Compound & Symmetry & System & experiment & Functional & Result \\
\hline
β1-ThK$_2$F$_6$ & - & - & density = 4910 kg/m³ (hexagonal) & DFT-r2SCAN & density 4.95 g/cm³; energy above competing phases -28 meV/atom; cohesive energy 5.33 eV/atom \\
monoclinic CoLiNaS$_2$ & P2$_1$/c, No. 14 & - & - & DFT-r2SCAN & density 2.84 g/cm³; energy above competing phases -27 meV/atom; cohesive energy 3.74 eV/atom \\
cubic PbTh$_3$NaAs$_3$ & Pm$\bar{3}$m, No. 221 & - & - & DFT-r2SCAN & density 8.17 g/cm³; energy above competing phases 288 meV/atom; cohesive energy 4.77 eV/atom; states at Fermi level 0.28 per eV per atom \\
monoclinic NO$_3$Cl & P2$_1$, No. 4 & - & - & vdW-DF3-opt2 & density 2.02 g/cm³ \\
In2TeSe2 & Cm & - & - & r2SCAN+rVV10 & density 5.73 g/cm³; energy above competing phases 10 meV/atom; cohesive energy 3.22 eV/atom \\
RbMg(CO3)F & P-62m & - & - & DFT-r2SCAN & density 3.40 g/cm³; energy above competing phases -12 meV/atom; cohesive energy 5.23 eV/atom \\
rhombohedral TaAgCl$_6$ & R$\bar{3}$, No. 148 & - & - & r2SCAN+rVV10 & density 4.33 g/cm³; energy above competing phases -2 meV/atom; cohesive energy 3.83 eV/atom \\
BaYMn4P4 & P4/mmm & - & - & DFT-r2SCAN & density 5.15 g/cm³; energy above competing phases 97 meV/atom; cohesive energy 4.23 eV/atom; states at Fermi level 0.29 per eV per atom \\
Y6C3I7 & Cm & - & - & r2SCAN+rVV10 & density 5.36 g/cm³; energy above competing phases 16 meV/atom; cohesive energy 4.95 eV/atom; states at Fermi level 0.21 per eV per atom \\
monoclinic RbBBrF$_3$ & C2/m, No. 12 & - & - & r2SCAN+rVV10 & density 3.21 g/cm³; energy above competing phases 26 meV/atom; cohesive energy 4.59 eV/atom \\
tetragonal Ir$_5$Sc$_2$SiB$_2$ & P4/mbm, No. 127 & - & - & DFT-PBE & density 13.71 g/cm³; energy above competing phases -91 meV/atom; cohesive energy 7.05 eV/atom; states at Fermi level 0.25 per eV per atom \\
orthorhombic LuLiO$_2$ & Pmmn, No. 59 & nonmagnetic calculation & - & DFT-r2SCAN & density 7.59 g/cm³; cohesive energy 6.04 eV/atom \\
rhombohedral TiRa$_2$PoO$_6$ & R3m, No. 160 & - & - & r2SCAN+rVV10 & density 8.71 g/cm³; energy above competing phases -1 meV/atom; cohesive energy 5.46 eV/atom \\
Sc8Ru3Rh4 & Pm-3m & - & - & DFT-r2SCAN & density 6.85 g/cm³; energy above competing phases 28 meV/atom; cohesive energy 5.67 eV/atom; states at Fermi level 0.38 per eV per atom \\
hexagonal NiRbF$_3$ & P6$_3$/mmc, No. 194 & - & NiRbF3 (6H, P63/mmc): density = 4.74 g/cm³ (powder, X-ray density, X-ray diffraction) & r2SCAN+U & density 4.25 g/cm³ \\
monoclinic ordered Ba$_{0.5}$Ca$_{0.5}$Cl$_4$ & P2/m, No. 10 & - & - & r2SCAN+rVV10 & density 2.68 g/cm³; energy above competing phases 69 meV/atom; cohesive energy 3.26 eV/atom \\
hexagonal CuTe & P6$_3$/mmc, No. 194 & - & CuTe (Pmmn): cohesive energy = 578 kJ/mol, or 3 eV per atom (heats of formation); CuTe (orthorhombic, Pmmn): density = 7.09 g/cm³ (298 K) & DFT-r2SCAN & density 7.74 g/cm³; cohesive energy 3.06 eV/atom; states at Fermi level 0.49 per eV per atom \\
orthorhombic GdSeS & Cmce, No. 64 & - & - & r2SCAN+D3 & density 6.11 g/cm³; energy above competing phases 101 meV/atom \\
KAgNb2O6 & R3 & - & - & DFT-r2SCAN & density 5.60 g/cm³; energy above competing phases 18 meV/atom; cohesive energy 5.78 eV/atom \\
tetragonal Be$_2$NiCo$_2$ & I4/mmm, No. 139 & - & - & DFT-r2SCAN & density 7.06 g/cm³; energy above competing phases 30 meV/atom; cohesive energy 4.59 eV/atom; states at Fermi level 0.41 per eV per atom \\
monoclinic MnNiTl$_2$O$_6$ & P2$_1$/m, No. 11 & - & - & r2SCAN+U & density 9.32 g/cm³; energy above competing phases 48 meV/atom \\
orthorhombic Os$_4$GdGeSi & Cmmm, No. 65 & - & - & DFT-r2SCAN & density 15.12 g/cm³; energy above competing phases 56 meV/atom; cohesive energy 6.80 eV/atom; states at Fermi level 0.55 per eV per atom \\
monoclinic CrCu$_3$F$_{12}$ & C2/c, No. 15 & - & - & r2SCAN+U & density 4.21 g/cm³; energy above competing phases 12 meV/atom \\
monoclinic Pd$_2$IrMn$_3$ & P2/m, No. 10 & - & - & DFT-PBE & density 11.09 g/cm³; energy above competing phases 35 meV/atom; cohesive energy 4.68 eV/atom; states at Fermi level 0.55 per eV per atom \\
h-BN & - & - & density = 2.27 g/cm³ (hexagonal, ceramic, sintered) & rev-vdW-DF2 & density 2.31 g/cm³; energy above competing phases -1187 meV/atom \\
hexagonal AgLaSi & P$\bar{6}$m2, No. 187 & - & - & DFT-r2SCAN & density 6.39 g/cm³; energy above competing phases 42 meV/atom; cohesive energy 4.40 eV/atom; states at Fermi level 0.50 per eV per atom \\
monoclinic ZnCaF$_4$ & C2/c, No. 15 & - & - & r2SCAN+rVV10 & density 4.07 g/cm³; cohesive energy 4.68 eV/atom \\
tetragonal Mg$_2$SrP$_2$ & I4/mmm, No. 139 & - & - & DFT-r2SCAN & density 2.90 g/cm³; energy above competing phases 143 meV/atom; cohesive energy 3.41 eV/atom \\
GeB2O5 & C2221 & - & - & DFT-PBE & density 2.39 g/cm³; energy above competing phases -11 meV/atom; cohesive energy 6.07 eV/atom \\
orthorhombic Mn$_2$Re & Cmcm, No. 63 & - & - & DFT-PBE & density 13.42 g/cm³; cohesive energy 5.14 eV/atom; states at Fermi level 1.28 per eV per atom \\
VGa3 & C2/m & - & - & DFT-r2SCAN & density 7.16 g/cm³; energy above competing phases 108 meV/atom; cohesive energy 3.42 eV/atom; states at Fermi level 0.37 per eV per atom \\
α-ZrNBr & - & - & - & optB86b-vdW & density 4.75 g/cm³; energy above competing phases 48 meV/atom \\